DFT results

1. Cu₂O₂Pb (No. 15), temperature: 900, bands: hse06, carriers: holes, doping: 19: strained cells' levels (r2SCAN, without spin-orbit coupling) deformation potential constant for holes 1.2 eV
2. Ag₂SnTe₄Zn (No. 82): strained cells' levels (r2SCAN, without spin-orbit coupling) deformation potential constant for holes 2.9 eV
3. CoSiTa (No. 216), temperature: 300, bands: hse06, carriers: holes, doping: 19: strained cells' levels (r2SCAN, without spin-orbit coupling) deformation potential constant for holes 2.1 eV
4. CdCl₆Rb₄ (No. 167): strained cells' levels (r2SCAN, without spin-orbit coupling) deformation potential constant for holes 0.8 eV
5. Sr4As2O (I4/mmm): strained cells' levels (r2SCAN, without spin-orbit coupling) deformation potential constant for holes 2.7 eV
6. Hg3BeTe4 (I-42m), temperature: 600, bands: hse06, carriers: holes, doping: 19: strained cells' levels (r2SCAN, without spin-orbit coupling) deformation potential constant for holes 2.7 eV
7. Ag₂Ca₄O₇ (No. 14): strained cells' levels (r2SCAN, without spin-orbit coupling) deformation potential constant for holes 1.9 eV
8. AsScTe₃ (No. 12), temperature: 600, bands: hse06, carriers: holes, doping: 19: strained cells' levels (r2SCAN, without spin-orbit coupling) deformation potential constant for holes 2.7 eV
9. lead disulfide (PbS₂) (No. 3), temperature: 300, bands: hse06, carriers: holes, doping: 19: strained cells' levels (r2SCAN, without spin-orbit coupling) deformation potential constant for holes 3.0 eV